DFT results

| compound | functional | remark | VBM of the film relative to the substrate [eV] | CBM of the film relative to the substrate [eV] |
|---|---|---|---|---|
| cubic CdS(110)/tetragonal AgInSe$_{2}$(110) heterojunction | r²SCAN+rVV10 with dielectric-dependent hybrid r²SCAN band edges | not checked against measurements | -1.14 | 0.41 |